Simulation summary

With r2SCAN+rVV10, we obtain for Fr₃RbTe₂O₆ [P3̄m1] a mean Bader charge (Fr) of 0.86 e, a mean Bader charge (Rb) of 0.88 e, a mean Bader charge (Te) of 2.10 e and a mean Bader charge (O) of -1.28 e.

With DFT-r2SCAN, we obtain for Zn₂MgPBr₃ [Pm] a lowest optical phonon at the zone centre (negative if imaginary) of 44.32 cm⁻¹, a mean electronic relative permittivity of 4.199 and a long-wavelength refractive index (mean over directions) of 2.049.

Calculations on TaBaSe₃ [P6₃/mmc] with r2SCAN+rVV10 yield a states at Fermi level with spin-orbit coupling of 0.26 per eV per atom.

With r2SCAN+rVV10, we obtain for CsYCdI6 [P312] an electrons per atom (filled shells, Cs 5p) of 6.0, a band centre from the valence band top (filled shells, Cs 5p) of -7.21 eV, an electrons per atom (filled shells, Y 4d) of 1.7, an electrons per atom (filled shells, Cd 4d) of 10, a band centre from the valence band top (filled shells, Cd 4d) of -7.49 eV and an electrons per atom (filled shells, I 5p) of 5.5.

With DFT-r2SCAN, we obtain for EuLi₂GeSe₂S₂ [C2] an energy above hull of 5 meV/atom, a cohesive energy of 3.87 eV/atom and a density of 4.31 g/cm³.

Calculations on CsRhF6 [R-3] with DFT-r2SCAN yield a mean Bader basin volume (Cs) of 35.0 Å³, a mean Bader basin volume (Rh) of 9.5 Å³ and a mean Bader basin volume (F) of 15.8 Å³.

Calculations on Mo₄Sc [I4/m] with DFT-r2SCAN (remark: metallic, and in good metals electrons carry most of the heat) yield a bulk over shear modulus of 2.69, a longitudinal sound speed of 5.83 km/s, a transverse sound speed of 2.90 km/s, a mean sound speed of 3.26 km/s, a Debye temperature of 382 K and a minimum lattice thermal conductivity of 1.0 W/(m K).

With DFT-PBEsol, we obtain for Nb₂Mo₂CN₃ [Pmm2] a lowest optical phonon at the zone centre (negative if imaginary) of 151.1 cm⁻¹, an electron-phonon coupling constant λ of 0.212 and an electrons' mean free path at 300 K of 12.66 nm.